DFT results

| formula | symmetry | theory | result |
|---|---|---|---|
| potassium vanadium chloride (K₂VCl₆) | I4/mmm | r2SCAN+U+rVV10 | ρ_calc 2.55 g cm⁻³; decomposition energy (negative if stable) -50 meV atom⁻¹ |
| strontium copper selenide (SrCu₂Se₂) | I4/mmm | GGA-PBEsol | computed bandgap energy 0.7 eV |
| iron chromium germanide (Fe₂CrGe) | I4/mmm | GGA-PBE | ρ_calc 8.44 g cm⁻³; decomposition energy (negative if stable) 69 meV atom⁻¹; energy of cohesion 4.45 eV atom⁻¹; total density of states (TDOS) at EF 0.92 per eV per atom |
| BaSbO2(OH)3 | P-1 | r2SCAN+rVV10 | ρ_calc 5.07 g cm⁻³; decomposition energy (negative if stable) 6 meV atom⁻¹; energy of cohesion 4.41 eV atom⁻¹ |
| rubidium tin iodide (Rb₅Sn₂I₃) | C2 | r2SCAN+rVV10 | ρ_calc 3.63 g cm⁻³; energy of cohesion 2.67 eV atom⁻¹ |
| CdI2 | P-3m1 | r2SCAN+D4 | computed Kane parameter Ep for the transition across the lowest direct bandgap 0.00 eV; computed energy of the absorption threshold above the fundamental gap 0.43 eV |
| potassium barium copper telluride (K₃Ba₅Cu₁₀Te₁₆) | P4mm | r²SCAN | atomic volume 29 Å³/atom |
| rock salt ZrP | - | GGA-PBEsol | elastic stiffness coefficient c44 47.28 GPa; Poisson's ratio νH in the Hill approximation 0.271; polycrystalline longitudinal elastic wave velocity vl 6.704 km/s; speed of sound (shear waves, polycrystal) 3.760 km/s; Debye temperature (elastic) 475.9 K |